Calculations on AsSnTe<sub>3</sub> [P2<sub>1</sub>/m, no. 11] with r²SCAN+rVV10 yield a DOS at the Fermi level (SOC included) of 0.39 per eV per atom.

With r2SCAN, we obtain for LiO<sub>3</sub>Sc<sub>2</sub> [Cmmm, no. 65] a shear modulus G of 119 GPa and an elastic modulus (E) of 291 GPa.

With r²SCAN+rVV10, we obtain for tin-119 Mössbauer spectra of Se<sub>6</sub>SnTl<sub>2</sub>Zr<sub>2</sub> [C2/m, no. 12] a Sn isomer shift δ (vs. CaSnO<sub>3</sub> or SnO<sub>2</sub>) of 3.69 mm/s, an electric quadrupole splitting at the tin nucleus of 0.19 mm/s, an electric field gradient V<sub>zz</sub> at Sn of -2.24 ×10²¹ V/m² and an electric field gradient asymmetry η at the tin nucleus of 0.06.

With r2SCAN, we obtain for GaMgPt [P6<sub>3</sub>/mmc, no. 194] an electric field gradient V<sub>zz</sub> at Mg of -0.05 ×10²¹ V/m², an electric field gradient asymmetry η at the magnesium nucleus of 0.00, an electric field gradient V<sub>zz</sub> at Ga of 11.4 ×10²¹ V/m² and an electric field gradient asymmetry η at the gallium nucleus of 0.00.

Calculations on LaMnSi<sub>2</sub>Ti [I-4m2, no. 119] with PBEsol yield an atomic volume of 17.9 Å3/atom.

With r²SCAN+rVV10, we obtain for BaCaAuBi [F-43m] a Ba-projected ⟨ω<sub>ph</sub>⟩ of 88 cm⁻¹, a Ca-projected ⟨ω<sub>ph</sub>⟩ of 120 cm⁻¹, an Au-projected ⟨ω<sub>ph</sub>⟩ of 31 cm⁻¹ and a Bi-projected ⟨ω<sub>ph</sub>⟩ of 69 cm⁻¹.

With r2SCAN, we obtain for O<sub>12</sub>Pa<sub>2</sub>Y<sub>5</sub> [C2/m, no. 12] a computed E<sub>g</sub> (direct) of 0.93 eV and a computed band gap with SOC of 0.80 eV.

Calculations on C<sub>2</sub>MgO<sub>6</sub>V [R-3, no. 148] with r²SCAN+U yield a shear modulus G of 68.4 GPa, an elastic modulus (E) of 173 GPa, a lateral contraction ratio ν of 0.26, a density of 3.40 g/cm³, a hydrostatic bulk modulus of 115 GPa and an A^U of 1.0.

With derived from AMSET without the carriers' screening of phonons (r²SCAN's bands fitted to HSE06's, with spin-orbit coupling), and from the phonons' Boltzmann equation (r²SCAN+rVV10), we obtain for Cd<sub>2</sub>MgSe<sub>3</sub> [Cmc2<sub>1</sub>, no. 36] (temperature: 600, bands: hse06, carriers: electrons, doping: 19) a peak n-type ZT at 600 K with the lattice thermal conductivity scaled from 300 K of 0.114.

With PBEsol, we obtain for Al at the B position (3-fold site) in α-B<sub>3</sub>LaO<sub>6</sub> (1 in 12) (remark: doubtful: the cell isn't fully relaxed) a ΔE<sub>sub</sub> of -0.65 eV.

Calculations on BaN<sub>2</sub>Rh<sub>2</sub>Sr [P-4m2, no. 115] with r2SCAN yield an unscreened plasma energy of the conduction electrons of 4.94 eV, an unscreened plasma energy (minimum over polarisation directions) of 1.39 eV, a plasmonic FOM (−Re ε/Im ε) at 633 nm of 0.08, a solar absorptance of an opaque sample of 46 % and a spectral width of the hyperbolic regime of 0.63 eV.

Calculations on CaS<sub>4</sub>Y<sub>2</sub> [Cmcm, no. 63] with r2SCAN yield a K/G of 2.02, a v<sub>l</sub> of 5.75 km s⁻¹, a transverse elastic wave velocity v<sub>t</sub> of 3.14 km s⁻¹, a mean acoustic wave velocity of 3.50 km s⁻¹, a θ<sub>D</sub> of 362 K and a κ<sub>min</sub> of 0.81 W m-1 K-1.

With r²SCAN+rVV10 with HSE06 band edges, we obtain for the Se vacancy in AsCdCsSe<sub>3</sub> [P2<sub>1</sub>/c, no. 14] (site 4e at 0.21 0.11 0.47, in the growth that favours it most) (remark: further charges may be stable) a defect formation energy ΔH<sub>D</sub>,q (q = +2, E<sub>F</sub> = E<sub>V</sub>) of -0.13 eV, a defect formation energy ΔH<sub>D</sub>,q (q = +1, E<sub>F</sub> = E<sub>V</sub>) of 0.43 eV and a defect formation energy ΔH<sub>D</sub>,q (q = 0, E<sub>F</sub> = E<sub>V</sub>) of 1.36 eV.

Calculations on HgO<sub>2</sub>Ra [R-3m, no. 166] with r²SCAN+rVV10 yield an energy above hull (E<sub>hull</sub>) of 0.0 meV atom⁻¹, a cohesion energy of 3.72 eV per atom, a density of 7.55 g/cm³ and a DFT+SOC formation energy of -1.708 eV per atom.

Calculations on O<sub>6</sub>SbScSr<sub>2</sub> [I4/m, no. 87] with HSE06 yield a computed band gap of 5.65 eV.

With r²SCAN + SOC, we obtain for Cs2Zn3O4 [Ibam] an energy separation of the spin-split valence bands of 0.00 meV, a k-linear spin-splitting coefficient of the valence band of 0.00 eV Å, a spin splitting of the conduction band of 0.00 meV and a CB spin-splitting coefficient α of 0.00 eV Å.

Calculations on AgSn<sub>4</sub>Sr<sub>2</sub>Zn<sub>3</sub> [P-4m2, no. 115] with r2SCAN yield an interband imaginary permittivity ε″ at 3 eV of 19 and an interband imaginary permittivity ε″ at 5 eV of 5.2.

With r²SCAN with HSE06 band edges, we obtain for Cr at the Zn position in defect chalcopyrite Ga<sub>2</sub>S<sub>4</sub>Zn [I-4, no. 82] an emission bandwidth at 300 K for electron capture by a center of charge +1 of 0.36 eV.

With r2SCAN, we obtain for the CaLaO<sub>6</sub>Ti<sub>2</sub> (001) surface [Pmn2<sub>1</sub>, no. 31] (2 O termination above O) a mean E<sub>surf</sub> of 1.36 J/m2 and an average isotropic surface stress (positive = tensile) of 1.7 N/m.

With r2SCAN, we obtain for CuIn<sub>3</sub>Zr<sub>5</sub> [P-62m, no. 189] a shear modulus G of 51 GPa and an elastic modulus (E) of 131 GPa.

With r²SCAN+rVV10, we obtain for Ca<sub>2</sub>Cl<sub>5</sub>Fr<sub>3</sub>I<sub>2</sub> [I4/mmm, no. 139] an ab-plane effective electron mass of 0.34 m_0 and an effective mass of electrons along the crystallographic c axis of 0.36 m_0.

With r²SCAN+rVV10, we obtain for tetragonal CuBSe<sub>2</sub> (101)/cubic Si (100) an interface separation energy of 1.54 J/m2, a minimum interfacial distance of 2.32 angstrom and an interfacial dipole energy of -0.0526 eV.

Calculations on GaMgMnO<sub>4</sub> [P4<sub>1</sub>22, no. 91] with r²SCAN+U yield a shear modulus G of 72.5 GPa, an elastic modulus (E) of 190 GPa, a lateral contraction ratio ν of 0.31, a density of 4.75 g/cm³, a hydrostatic bulk modulus of 167 GPa and an A^U of 1.0.

Calculations on SeTe<sub>2</sub>Y<sub>3</sub> [C2/m, no. 12] with r²SCAN+rVV10 yield a 450 nm reflectance of 15 %, a 550 nm reflectance of 34 %, a 633 nm reflectance of 52 % and a 650 nm reflectance of 56 %.

With r2SCAN, we obtain for La2PdPtSn4 [Pm] an electric field gradient V<sub>zz</sub> at Pd of -1.86 ×10²¹ V/m², an electric field gradient asymmetry η at the palladium nucleus of 0.18, a Pd quadrupolar coupling magnitude of 29.6 MHz and a highest-frequency Pd NQR line of 8.83 MHz.

With r²SCAN+rVV10 with HSE06 band edges, we obtain for O on Se's site in 2H-MoSe2 [P63/mmc] (in the growth that favours it most) a defect formation energy ΔH<sub>D</sub>,q (q = 0, E<sub>F</sub> = E<sub>V</sub>) of 0.61 eV.

Calculations on C<sub>2</sub>GeNb<sub>2</sub>Sn [I-4m2, no. 119] with HSE06 yield a formation energy per atom of 0.68 eV per atom.

With r2SCAN, we obtain for monoclinic ErHO<sub>2</sub> a number of electrons in occupied 5d states per Er atom of 1.2, an occupied Er 5d band centre relative to the VBM of -2.41 eV, a number of electrons in occupied 2p states per O atom of 4.9, an occupied O 2p band centre relative to the VBM of -2.18 eV, a number of electrons in occupied 1s states per H atom of 0.3 and an occupied H 1s band centre relative to the VBM of -5.93 eV.

Calculations on Mg<sub>2</sub>N<sub>4</sub>SiSn [I-42m, no. 121] (at 3 GPa) with PBEsol yield an effective mass of electrons of 0.24 m_0.

With r²SCAN+rVV10, we obtain for NpI4Cl [I4/m] a formation energy per atom of -1.03 eV per atom.

Calculations on LaOPZn [R-3m, no. 166] (at 600 K) with r2SCAN yield an a-axis phonon thermal conductivity κ<sub>ph</sub> of 4.9 W m-1 K-1, a κ<sub>L</sub>,b of 4.9 W m-1 K-1 and a κ<sub>lat</sub> (c axis) of 3.0 W m-1 K-1.

With HSE06, we obtain for V4O7F5 [P1] a max. abs. magnetic moment per V atom (within atomic spheres) of 0.72 μB and a max. abs. magnetic moment per O atom (within atomic spheres) of 0.11 μB.